First-principles data

Crystal; Space group; Method; Remark; Result
Y2AgHgGa4Al2; C222; PBEsol; -; "conventional cell volume (Z = 2) 379.1 Å³; volume per atom 18.95 Å³"
Ag2Cu; #139; PET-OMat-S (machine-learned potential); -; "conventional cell volume 94.86 Å³; number of formula units Z 2"
Zr3TiN4; #123; PET-OMAD-S (machine-learned potential); -; conventional cell volume (8 atoms) 89.97 Å³
W31N48; #5; r²SCAN; -; "conventional cell volume 1735 Å³; number of formula units Z 2"
CaZnOS (calcium zinc oxysulfide); #186; LAK; -; "conventional cell volume 141.7 Å³; number of atoms in the cell 8"
Tb2Gd2Fe3C6; #166; PBE+U; -; "conventional cell volume (hexagonal axes) 574.9 Å³; number of formula units Z 3"
TaNbGe2Si2; #38; r²SCAN; -; conventional cell volume (12 atoms) 184.5 Å³
perovskite LaPdO3; -; r²SCAN; -; conventional cell volume (Z = 4) 260.2 Å³
NiCu2Al3; #123; EAM (force field); doubtful: it relaxed to a cell whose proportions differ from the given one's by over 8%; "conventional cell volume 86.96 Å³; number of atoms in the cell 6; volume per atom 14.49 Å³"
Y4O4Se3; Amm2; r²SCAN; -; "conventional cell volume 396.2 Å³; number of formula units Z 2"
tetragonal SnTiO3; #99; PBEsol; -; "conventional cell volume (5 atoms) 64.61 Å³; volume per atom 12.92 Å³"
Np2Pd2In; #127; r²SCAN; not the ground state; conventional cell volume (10 atoms) 230.2 Å³
Au2CuAg5; I4/mmm; HSE06; -; "conventional cell volume 271.7 Å³; number of formula units Z 2"
ZnHfO3; R-3; LAK; -; conventional cell volume (hexagonal axes, Z = 6) 353.6 Å³
Bi2ScInO; #123; HSE06; -; "conventional cell volume (5 atoms) 118.5 Å³; volume per atom 23.70 Å³"
Sn6SeTe5; #10; r²SCAN; -; "conventional cell volume 377.4 Å³; number of atoms in the cell 12"
Ti3Cu4SiGe; P-6; PBEsol; -; "conventional cell volume 122.0 Å³; number of formula units Z 1; volume per atom 13.56 Å³"
KFeTe2O6; #186; PBE+U; -; conventional cell volume (20 atoms) 333.2 Å³
HfZr3CN3; #38; r²SCAN; -; "conventional cell volume (Z = 2) 195.1 Å³; volume per atom 12.20 Å³"
ScBeGe; #194; r²SCAN; -; conventional cell volume (6 atoms) 93.42 Å³
HfSnS4; C2/m; PBE+D3(BJ); -; "conventional cell volume 267.8 Å³; number of formula units Z 2"
Ni2TeSe3; R-3m; optPBE-vdW; -; "conventional cell volume (hexagonal axes) 767.6 Å³; number of atoms in the cell 36"
SrMgCuSi2; #119; HSE06; -; "conventional cell volume 198.9 Å³; number of formula units Z 2"
ScAu2Al2; #129; r²SCAN; -; conventional cell volume (Z = 2) 185.3 Å³
SiGe5P6; Cm; rVV10; -; "conventional cell volume 536.7 Å³; number of formula units Z 2"
TiRuIr2; #123; SCAN; -; conventional cell volume (Z = 1) 55.20 Å³
TlAg6F12; #148; r²SCAN; -; conventional cell volume (hexagonal axes, Z = 3) 861.8 Å³
Ti2NbTa2C5; #44; PBE; -; "conventional cell volume 216.8 Å³; number of atoms in the cell 20"
PbTe3; P4/mmm; r²SCAN; -; "conventional cell volume (4 atoms) 135.0 Å³; volume per atom 33.74 Å³"
Ti3Fe2Al; #123; EAM (force field); doubtful: it relaxed to a cell whose proportions differ from the given one's by over 8%; "conventional cell volume 91.60 Å³; number of formula units Z 1"
CaNi3B; P4mm; HSEsol; -; conventional cell volume (5 atoms) 60.44 Å³
MgCdZn2O4; Amm2; CHGNet 0.3.0+D3(BJ) (machine-learned potential); -; conventional cell volume (16 atoms) 219.7 Å³